Simulation summary

PET-OMat-S (machine-learned potential) gives Co4CuSe8 in F-43m (+1.2% uniaxial strain along [001]) a V/N of 19.0 A^3/atom.

r2SCAN+rVV10 gives MoSe6Te2W3 in P-6m2, No. 187 (temp. 300 K) a κL along a in a single 100 nm grain of 19 W/m·K, a grain-interior phonon thermal conductivity parallel to b at 100 nm grain size of 19 W/m·K and a c-axis κph within one 100 nm crystallite of 0.52 W/m·K.

LDA predicts that the zirconium titanium telluride ZrTi3Te8 in R-3m, No. 166 (uniaxial strain ε = -1% along [1-100]) has a density of states N(E) averaged over approximately EF ± 0.4 eV of 0.491 states/eV per atom.

r2SCAN+U predicts that the lanthanum molybdenum fluoride LaMo2F11 in Ibam, No. 72 has a largest sphere-integrated spin magnetisation of 1.14 μ_B and an energy of the lowest competing magnetic order relative to the lowest altermagnetic order of -6.8 meV per magnetic atom.

r2SCAN gives AsCa4S4Sc in I4/mmm, No. 139 a V/N of 22.5 A^3/atom.

PET-MAD-S 1.6+D3(BJ) (machine-learned potential) predicts that K2LiNaSSe in Pmm2, No. 25 has a lowest zone-center optical phonon frequency (negative if imaginary) of 85.19 1/cm.

rev-vdW-DF2 predicts that CsCl-type ruthenium aluminide (-4.5% uniaxial deformation along [111], cell otherwise fixed) has a lowest zone-center optical phonon frequency (negative if imaginary) of 312.4 1/cm.

r2SCAN and r2SCAN+rVV10 gives BiInSe3 in Cmc21 (remark: signs depend on the cell's orientation) an ionic Pockels tensor component r33^ion of 13.0 pm/V, an ionic Pockels tensor component r23^ion of -7.88 pm/V, an ionic Pockels tensor component r13^ion of -5.63 pm/V, an ionic Pockels tensor component r51^ion of -4.81 pm/V and an ionic Pockels tensor component r42^ion of 1.39 pm/V.